DFT results

LiCa4Al3N6 in C2 by DFT (r2SCAN) => formation energy -1.14 eV/atom
Pb2InTaO6 in Fm-3m by r2SCAN+rVV10 => formation energy -2.09 eV/atom
Bi$_2$Pd$_2$RhLi in P$\bar{3}$m1 by DFT-PBE => formation energy -0.25 eV/atom
KMnO4 in I-42m by DFT (r2SCAN) => formation energy -1.54 eV/atom; vs expt.: KMnO4 (Pnma): formation enthalpy = -837.2 kJ/mol (298.15 K)